DFT results

Compound, Symmetry, Case, Functional, Computed bandgap energy [eV]
ScPSe4, C2/m, -, DFT-HSE06, 1.51
LiGa3As2Se2, P-4m2, -, DFT-HSE06, 1.72
HfZrGe2O8, I-4m2, -0.8% equibiaxial strain in (100), r2SCAN+D3(BJ), 5.21
beta-technetium trichloride, -, -, r2SCAN+rVV10, 0.27
Cd4Zn2S3Se3, P3m1, -, CAM-B3LYP, 4.31
oxygen, P42/mnm, P = 6 GPa, sX-LDA, 4.37
CN, Pnnm, -4.5% equibiaxial strain in (010), DFT-PBEsol, 4.00
BaGe4O9, P321, -1.6% biaxial strain in the (11-20) plane, r2SCAN+rVV10, 4.08